Simulation summary

MACE-MPA-0 (machine-learned potential) predicts that cubic MgO2 (under biaxial strain of -1% in the (001) plane) has a mean atomic volume of 9.8 Å^3/atom. r2SCAN+rVV10 predicts that VOF3 in #14 has a mean atoms-in-molecules (AIM) charge on V of 2.41 e, a mean atoms-in-molecules (AIM) charge on O of -0.58 e and a mean atoms-in-molecules (AIM) charge on F of -0.61 e.